According to DFT (r2SCAN), tetragonal Zn₁₂Hf [I4/mmm, tetragonal] has an electric field gradient Vzz at Hf of -1.16 ×10²¹ V/m², an EFG asymmetry parameter η at the Hf site of 0.00, a Hf quadrupolar coupling magnitude of 94.2 MHz and a highest NQR transition frequency for Hf of 20.2 MHz. According to r2SCAN+rVV10, monoclinic PuInCsSe₃ [P2₁/m, monoclinic] has an electric field gradient Vzz at Cs of 6.49 ×10²¹ V/m², an EFG asymmetry parameter η at the Cs site of 0.90, a Cs quadrupolar coupling magnitude of 0.539 MHz, a highest NQR transition frequency for Cs of 0.105 MHz, an electric field gradient Vzz at In of -6.86 ×10²¹ V/m² and an EFG asymmetry parameter η at the In site of 0.13. According to r2SCAN+rVV10, rhombohedral ScLa₃Na₄Te₈ [R3̄m, rhombohedral] has an electric field gradient Vzz at La of 2.40 ×10²¹ V/m², an EFG asymmetry parameter η at the La site of 0.18, a La quadrupolar coupling magnitude of 11.9 MHz, a highest NQR transition frequency for La of 2.55 MHz, an electric field gradient Vzz at Sc of -0.22 ×10²¹ V/m² and an EFG asymmetry parameter η at the Sc site of 0.00. According to DFT (r2SCAN), tetragonal Ti₂HfSi₂ [P4/mbm, tetragonal] has an electric field gradient Vzz at Hf of -2.92 ×10²¹ V/m², an EFG asymmetry parameter η at the Hf site of 0.00, a Hf quadrupolar coupling magnitude of 238 MHz, a highest NQR transition frequency for Hf of 51.1 MHz, an electric field gradient Vzz at Ti of 0.60 ×10²¹ V/m² and an EFG asymmetry parameter η at the Ti site of 0.38. According to DFT (r2SCAN), Ti4GaSi [P4/mcc] has an electric field gradient Vzz at Ti of 2.03 ×10²¹ V/m², an EFG asymmetry parameter η at the Ti site of 0.53, a Ti quadrupolar coupling magnitude of 12.1 MHz, a highest NQR transition frequency for Ti of 2.52 MHz, an electric field gradient Vzz at Ga of 5.53 ×10²¹ V/m² and an EFG asymmetry parameter η at the Ga site of 0.00. At the DFT (r2SCAN) level, NaLa2TaO6 [P21/c] shows an electric field gradient Vzz at Na of -0.33 ×10²¹ V/m², an EFG asymmetry parameter η at the Na site of 0.68, a Na quadrupolar coupling magnitude of 0.824 MHz, a highest NQR transition frequency for Na of 0.443 MHz, an electric field gradient Vzz at La of -13.4 ×10²¹ V/m² and an EFG asymmetry parameter η at the La site of 0.53. According to r2SCAN+rVV10, SrAgSeBr [R-3m] has an electric field gradient Vzz at Ag of -0.74 ×10²¹ V/m², an EFG asymmetry parameter η at the Ag site of 0.00, an electric field gradient Vzz at Sr of 1.41 ×10²¹ V/m², an EFG asymmetry parameter η at the Sr site of 0.00, a Sr quadrupolar coupling magnitude of 10.4 MHz and a highest NQR transition frequency for Sr of 1.73 MHz. At the DFT (r2SCAN) level, orthorhombic FrF₃ [P2₁2₁2₁, orthorhombic] shows an electric field gradient Vzz at Fr of -11.2 ×10²¹ V/m² and an EFG asymmetry parameter η at the Fr site of 0.20.